When holes in YBiO4 (C2/c) is calculated with r2SCAN+SOC (remark: The undoped crystal's own electrons and holes change the coefficient by 10 μV/K or more up to 10¹⁸ per cm³ at 900 K, and the second set's often at heavier doping and lower temperature too. Those values hang on the gap, and on giving electrons and holes the same relaxation time. r2SCAN usually makes a gap too narrow. HSE06 gives these bands a gap of 2.27 eV), the Seebeck coefficient at 600 K (doping 1e+18 per cm³) is 775 μV/K, the Seebeck coefficient at 600 K (doping 1e+19 per cm³) is 577 μV/K, the Seebeck coefficient at 600 K (doping 1e+20 per cm³) is 380 μV/K and the Seebeck coefficient at 600 K (doping 1e+21 per cm³) is 196 μV/K.

When electrons in BaGeB2S6 (P1) is calculated with HSE06+SOC, the Seebeck coefficient at 600 K (doping 1e+18 per cm³) is -690 μV/K, the Seebeck coefficient at 600 K (doping 1e+19 per cm³) is -492 μV/K, the Seebeck coefficient at 600 K (doping 1e+20 per cm³) is -296 μV/K and the Seebeck coefficient at 600 K (doping 1e+21 per cm³) is -120 μV/K.

We ran r2SCAN+SOC on electrons in Ti3O5(OH)2 (C2/m) and found that its Seebeck coefficient at 600 K (doping 1e+18 per cm³) is -742 μV/K, its Seebeck coefficient at 600 K (doping 1e+19 per cm³) is -544 μV/K, its Seebeck coefficient at 600 K (doping 1e+20 per cm³) is -345 μV/K and its Seebeck coefficient at 600 K (doping 1e+21 per cm³) is -146 μV/K.

We ran r2SCAN+SOC on holes in CuAlBr<sub>4</sub> (P-42c) (remark: The holes are so heavy that they may hop rather than move in bands, which the calculation assumes) and found that its Seebeck coefficient at 600 K (doping 1e+18 per cm³) is 813 μV/K, its Seebeck coefficient at 600 K (doping 1e+19 per cm³) is 615 μV/K, its Seebeck coefficient at 600 K (doping 1e+20 per cm³) is 418 μV/K and its Seebeck coefficient at 600 K (doping 1e+21 per cm³) is 230 μV/K.

We ran r2SCAN+SOC on holes in In2SnS (I-42d) (remark: The undoped crystal's own electrons and holes change the coefficient by 10 μV/K or more up to 10¹⁹ per cm³ at 300 K, up to 10²⁰ at 600 K and up to 10²⁰ at 900 K, and the second set's often at heavier doping and lower temperature too. Those values, of which some even have their sign reversed, hang on the gap, and on giving electrons and holes the same relaxation time. r2SCAN can close a real gap. HSE06 gives these bands a gap of 0.25 eV) and found that its Seebeck coefficient at 600 K (doping 1e+18 per cm³) is -61 μV/K, its Seebeck coefficient at 600 K (doping 1e+19 per cm³) is -3 μV/K, its Seebeck coefficient at 600 K (doping 1e+20 per cm³) is 229 μV/K and its Seebeck coefficient at 600 K (doping 1e+21 per cm³) is 134 μV/K.

When electrons in Hg<sub>3</sub>O<sub>2</sub>Cl<sub>2</sub> (P2<sub>1</sub>/c) is calculated with r2SCAN+SOC (remark: The undoped crystal's own electrons and holes change the coefficient by 10 μV/K or more up to 10¹⁸ per cm³ at 600 K and up to 10¹⁹ at 900 K, and the second set's often at heavier doping and lower temperature too. Those values hang on the gap, and on giving electrons and holes the same relaxation time. r2SCAN usually makes a gap too narrow. HSE06 gives these bands a gap of 1.29 eV), the Seebeck coefficient at 600 K (doping 1e+18 per cm³) is -383 μV/K, the Seebeck coefficient at 600 K (doping 1e+19 per cm³) is -234 μV/K and the Seebeck coefficient at 600 K (doping 1e+20 per cm³) is -78 μV/K.

When holes in La<sub>2</sub>Be<sub>2</sub>O<sub>5</sub> (C2/c) is calculated with r2SCAN+SOC, the Seebeck coefficient at 600 K (doping 1e+18 per cm³) is 718 μV/K, the Seebeck coefficient at 600 K (doping 1e+19 per cm³) is 520 μV/K, the Seebeck coefficient at 600 K (doping 1e+20 per cm³) is 325 μV/K and the Seebeck coefficient at 600 K (doping 1e+21 per cm³) is 149 μV/K.

We ran HSE06+SOC on conduction-band electrons in Ba1 F7 Ta1 (P21/m, monoclinic) (remark: The electrons are so heavy that they may hop rather than move in bands, which the calculation assumes) and found that its Seebeck coefficient at 600 K (doping 1e+18 per cm³) is -818 μV/K, its Seebeck coefficient at 600 K (doping 1e+19 per cm³) is -619 μV/K, its Seebeck coefficient at 600 K (doping 1e+20 per cm³) is -421 μV/K and its Seebeck coefficient at 600 K (doping 1e+21 per cm³) is -220 μV/K.

When electrons in CaGe<sub>2</sub>O<sub>5</sub> (Pbam) is calculated with r2SCAN+SOC, the Seebeck coefficient at 600 K (doping 1e+18 per cm³) is -441 μV/K, the Seebeck coefficient at 600 K (doping 1e+19 per cm³) is -248 μV/K and the Seebeck coefficient at 600 K (doping 1e+20 per cm³) is -90 μV/K.

When holes in Rb2H7P3O9 (P-1) is calculated with HSE06+SOC (remark: The holes are so heavy that they may hop rather than move in bands, which the calculation assumes), the Seebeck coefficient at 600 K (doping 1e+18 per cm³) is 818 μV/K, the Seebeck coefficient at 600 K (doping 1e+19 per cm³) is 619 μV/K, the Seebeck coefficient at 600 K (doping 1e+20 per cm³) is 420 μV/K and the Seebeck coefficient at 600 K (doping 1e+21 per cm³) is 219 μV/K.

We ran r2SCAN+SOC on electrons in AgMgAlF6 (P-31c) and found that its Seebeck coefficient at 600 K (doping 1e+18 per cm³) is -515 μV/K, its Seebeck coefficient at 600 K (doping 1e+19 per cm³) is -319 μV/K and its Seebeck coefficient at 600 K (doping 1e+20 per cm³) is -143 μV/K.

We ran HSE06+SOC on holes in MgTiN<sub>2</sub> (Pnma) and found that its Seebeck coefficient at 600 K (doping 1e+18 per cm³) is 487 μV/K, its Seebeck coefficient at 600 K (doping 1e+19 per cm³) is 292 μV/K and its Seebeck coefficient at 600 K (doping 1e+20 per cm³) is 120 μV/K.

When holes in BaAl2O4 (Ama2) is calculated with HSE06+SOC, the Seebeck coefficient at 600 K (doping 1e+18 per cm³) is 706 μV/K, the Seebeck coefficient at 600 K (doping 1e+19 per cm³) is 508 μV/K, the Seebeck coefficient at 600 K (doping 1e+20 per cm³) is 314 μV/K and the Seebeck coefficient at 600 K (doping 1e+21 per cm³) is 151 μV/K.

We ran r2SCAN+SOC on holes in LaI<sub>3</sub> (Cmcm) and found that its Seebeck coefficient at 600 K (doping 1e+18 per cm³) is 550 μV/K, its Seebeck coefficient at 600 K (doping 1e+19 per cm³) is 354 μV/K, its Seebeck coefficient at 600 K (doping 1e+20 per cm³) is 173 μV/K and its Seebeck coefficient at 600 K (doping 1e+21 per cm³) is 58 μV/K.

We ran hybrid DFT (HSE06) on holes in A-type Pr<sub>2</sub>O<sub>3</sub> (P-3m1) and found that its Seebeck coefficient at 600 K (doping 1e+18 per cm³) is 835 μV/K, its Seebeck coefficient at 600 K (doping 1e+19 per cm³) is 636 μV/K, its Seebeck coefficient at 600 K (doping 1e+20 per cm³) is 441 μV/K and its Seebeck coefficient at 600 K (doping 1e+21 per cm³) is 260 μV/K.

We ran r2SCAN+SOC on electrons in TiGeO<sub>4</sub> (I-4m2) and found that its Seebeck coefficient at 600 K (doping 1e+18 per cm³) is -676 μV/K, its Seebeck coefficient at 600 K (doping 1e+19 per cm³) is -477 μV/K, its Seebeck coefficient at 600 K (doping 1e+20 per cm³) is -279 μV/K and its Seebeck coefficient at 600 K (doping 1e+21 per cm³) is -91 μV/K.

We ran r2SCAN+SOC on electrons in BaAs<sub>2</sub>O<sub>6</sub> (C2/c) and found that its Seebeck coefficient at 600 K (doping 1e+18 per cm³) is -501 μV/K, its Seebeck coefficient at 600 K (doping 1e+19 per cm³) is -306 μV/K and its Seebeck coefficient at 600 K (doping 1e+20 per cm³) is -131 μV/K.

When holes in Ba2CaTeO6 (Fm-3m) is calculated with r2SCAN+SOC, the Seebeck coefficient at 600 K (doping 1e+18 per cm³) is 823 μV/K, the Seebeck coefficient at 600 K (doping 1e+19 per cm³) is 625 μV/K, the Seebeck coefficient at 600 K (doping 1e+20 per cm³) is 427 μV/K and the Seebeck coefficient at 600 K (doping 1e+21 per cm³) is 229 μV/K.

We ran r2SCAN+SOC on electrons in Zn<sub>3</sub>Al<sub>2</sub>Te<sub>6</sub> (R3) and found that its Seebeck coefficient at 600 K (doping 1e+18 per cm³) is -714 μV/K, its Seebeck coefficient at 600 K (doping 1e+19 per cm³) is -516 μV/K, its Seebeck coefficient at 600 K (doping 1e+20 per cm³) is -319 μV/K and its Seebeck coefficient at 600 K (doping 1e+21 per cm³) is -130 μV/K.

We ran HSE06+SOC on electrons in Y2Cu2O2TeSe (P4mm) and found that its Seebeck coefficient at 600 K (doping 1e+18 per cm³) is -454 μV/K, its Seebeck coefficient at 600 K (doping 1e+19 per cm³) is -262 μV/K, its Seebeck coefficient at 600 K (doping 1e+20 per cm³) is -117 μV/K and its Seebeck coefficient at 600 K (doping 1e+21 per cm³) is -96 μV/K.

When holes in SiO2 (C2221) is calculated with r2SCAN+SOC, the Seebeck coefficient at 600 K (doping 1e+18 per cm³) is 775 μV/K, the Seebeck coefficient at 600 K (doping 1e+19 per cm³) is 576 μV/K, the Seebeck coefficient at 600 K (doping 1e+20 per cm³) is 378 μV/K and the Seebeck coefficient at 600 K (doping 1e+21 per cm³) is 188 μV/K.

When electrons in Sb<sub>4</sub>O<sub>5</sub>Br<sub>2</sub> (P2<sub>1</sub>/c) is calculated with HSE06+SOC, the Seebeck coefficient at 600 K (doping 1e+18 per cm³) is -586 μV/K, the Seebeck coefficient at 600 K (doping 1e+19 per cm³) is -390 μV/K, the Seebeck coefficient at 600 K (doping 1e+20 per cm³) is -211 μV/K and the Seebeck coefficient at 600 K (doping 1e+21 per cm³) is -91 μV/K.

We ran HSE06+SOC on holes in La3SbO7 (Cmcm) and found that its Seebeck coefficient at 600 K (doping 1e+18 per cm³) is 699 μV/K, its Seebeck coefficient at 600 K (doping 1e+19 per cm³) is 500 μV/K, its Seebeck coefficient at 600 K (doping 1e+20 per cm³) is 305 μV/K and its Seebeck coefficient at 600 K (doping 1e+21 per cm³) is 128 μV/K.

When holes in HgCd<sub>2</sub>S<sub>3</sub> (Cmc2<sub>1</sub>) is calculated with r2SCAN+SOC (remark: The undoped crystal's own electrons and holes change the coefficient by 10 μV/K or more up to 10¹⁸ per cm³ at 900 K, and the second set's often at heavier doping and lower temperature too. Those values hang on the gap, and on giving electrons and holes the same relaxation time. r2SCAN usually makes a gap too narrow. HSE06 gives these bands a gap of 1.60 eV), the Seebeck coefficient at 600 K (doping 1e+18 per cm³) is 671 μV/K, the Seebeck coefficient at 600 K (doping 1e+19 per cm³) is 473 μV/K, the Seebeck coefficient at 600 K (doping 1e+20 per cm³) is 280 μV/K and the Seebeck coefficient at 600 K (doping 1e+21 per cm³) is 114 μV/K.

We ran r2SCAN+SOC on electrons in 2H-WTe<sub>2</sub> (P6<sub>3</sub>/mmc) (remark: The undoped crystal's own electrons and holes change the coefficient by 10 μV/K or more up to 10¹⁹ per cm³ at 900 K, and the second set's often at heavier doping and lower temperature too. Those values hang on the gap, and on giving electrons and holes the same relaxation time. r2SCAN usually makes a gap too narrow. HSE06 gives these bands a gap of 0.98 eV) and found that its Seebeck coefficient at 600 K (doping 1e+18 per cm³) is -677 μV/K, its Seebeck coefficient at 600 K (doping 1e+19 per cm³) is -485 μV/K, its Seebeck coefficient at 600 K (doping 1e+20 per cm³) is -290 μV/K and its Seebeck coefficient at 600 K (doping 1e+21 per cm³) is -113 μV/K.

We ran HSE06+SOC on holes in MgGeSe<sub>2</sub> (P-3m1) and found that its Seebeck coefficient at 600 K (doping 1e+18 per cm³) is 649 μV/K, its Seebeck coefficient at 600 K (doping 1e+19 per cm³) is 451 μV/K, its Seebeck coefficient at 600 K (doping 1e+20 per cm³) is 254 μV/K and its Seebeck coefficient at 600 K (doping 1e+21 per cm³) is 79 μV/K.

We ran r2SCAN+SOC on holes in SrAl2O4 (P63) and found that its Seebeck coefficient at 600 K (doping 1e+18 per cm³) is 745 μV/K, its Seebeck coefficient at 600 K (doping 1e+19 per cm³) is 547 μV/K, its Seebeck coefficient at 600 K (doping 1e+20 per cm³) is 349 μV/K and its Seebeck coefficient at 600 K (doping 1e+21 per cm³) is 157 μV/K.

We ran r2SCAN+SOC on holes in Ca<sub>4</sub>MgF<sub>10</sub> (I4/m) and found that its Seebeck coefficient at 600 K (doping 1e+18 per cm³) is 822 μV/K, its Seebeck coefficient at 600 K (doping 1e+19 per cm³) is 624 μV/K, its Seebeck coefficient at 600 K (doping 1e+20 per cm³) is 426 μV/K and its Seebeck coefficient at 600 K (doping 1e+21 per cm³) is 232 μV/K.

We ran HSE06+SOC on electrons in BiSc<sub>3</sub>S<sub>6</sub> (P2<sub>1</sub>/m) and found that its Seebeck coefficient at 600 K (doping 1e+18 per cm³) is -624 μV/K, its Seebeck coefficient at 600 K (doping 1e+19 per cm³) is -426 μV/K, its Seebeck coefficient at 600 K (doping 1e+20 per cm³) is -233 μV/K and its Seebeck coefficient at 600 K (doping 1e+21 per cm³) is -68 μV/K.

We ran HSE06+SOC on electrons in alpha-MoO<sub>3</sub> and found that its Seebeck coefficient at 600 K (doping 1e+18 per cm³) is -684 μV/K, its Seebeck coefficient at 600 K (doping 1e+19 per cm³) is -486 μV/K, its Seebeck coefficient at 600 K (doping 1e+20 per cm³) is -290 μV/K and its Seebeck coefficient at 600 K (doping 1e+21 per cm³) is -109 μV/K.

When holes in SrYAl<sub>3</sub>O<sub>7</sub> (Cmm2) is calculated with r2SCAN+SOC (remark: The holes are so heavy that they may hop rather than move in bands, which the calculation assumes), the Seebeck coefficient at 600 K (doping 1e+18 per cm³) is 782 μV/K, the Seebeck coefficient at 600 K (doping 1e+19 per cm³) is 584 μV/K, the Seebeck coefficient at 600 K (doping 1e+20 per cm³) is 386 μV/K and the Seebeck coefficient at 600 K (doping 1e+21 per cm³) is 194 μV/K.

When electrons in 3R-MoS2 (R3m) is calculated with r2SCAN+SOC (remark: The undoped crystal's own electrons and holes change the coefficient by 10 μV/K or more up to 10¹⁸ per cm³ at 900 K, and the second set's often at heavier doping and lower temperature too. Those values hang on the gap, and on giving electrons and holes the same relaxation time. r2SCAN usually makes a gap too narrow. HSE06 gives these bands a gap of 1.41 eV), the Seebeck coefficient at 600 K (doping 1e+18 per cm³) is -731 μV/K, the Seebeck coefficient at 600 K (doping 1e+19 per cm³) is -533 μV/K, the Seebeck coefficient at 600 K (doping 1e+20 per cm³) is -336 μV/K and the Seebeck coefficient at 600 K (doping 1e+21 per cm³) is -151 μV/K.